formula  space group  system  theory  defect formation energy at the valence band maximum (q = +2) [eV]  defect formation energy at the valence band maximum (q = +1) [eV]  defect formation energy at the valence band maximum (q = 0) [eV]  defect formation energy at the valence band maximum (q = -2) [eV]
Ba2Nb2O7  Cmc2_1, No. 36  vacant Ba site (VBa), 4a site (0, 0.05, 0), most favorable growth conditions for the defect  r2SCAN with HSE06 band edges  1.42  2.07  3.15  5.59